DFT results

r²SCAN+D4 predicts that SiH2Se (Cm) has a net moment of 0.00 μB/formula unit. DFT-r2SCAN predicts that Ca2BaP2 (P-3m1) has a net moment of 0.00 μB/formula unit.